Compound & Space group & System & Method & Outer atoms move out from slab middle (Fe) [Å] \\
\hline
calcium iron vanadium oxide (Ca3Fe4V6O24) & P-1, No. 2 & (001) facet, FeO2 termination above V & r2SCAN+U & -0.40 \\